At the HSE level, MgGeAs2 (I-42d) shows an atomic volume of 24.7 Å³/atom.

According to r²SCAN+rVV10, Ba6N2Te3 (R-3c) has an atomic volume of 33.8 Å³/atom.

At the GGA-PBEsol level, Ni2SiP (Pmn21) shows a ΔHf of -0.54 eV atom⁻¹.

According to GGA-PBEsol, LaCo2B2 (I4/mmm) (+2% uniaxial strain along [001]) has an electronic DOS in a window of about ±0.2 eV centered on the Fermi energy of 0.441 states/eV per atom, an isotropically averaged Drude plasma energy of 3.887 eV, an ωp (basal plane) of 3.625 eV, a c-axis Drude plasma frequency of 4.365 eV, a (ρλ)_avg over directions of 13.62 10⁻¹⁶ Ω m² and a basal-plane ρλ of 15.30 10⁻¹⁶ Ω m².